[SCAN] AlInN2 [P-6m2]: volume of the conventional unit cell = 50.23 Å³, number of formula units Z = 1, volume per atom = 12.56 Å³
[DFT-r2SCAN] CP2V4 [Pbam]: volume of the conventional unit cell (Z = 2) = 168.8 Å³, volume per atom = 12.06 Å³
[MACE-MPA-0 (machine-learned potential)] MoSi4TiW2 [Pm]: volume of the conventional unit cell (8 atoms) = 114.6 Å³
[DFT-r2SCAN] Au2Se4SnSr [I222]: volume of the conventional unit cell = 460.3 Å³, number of atoms in the cell = 16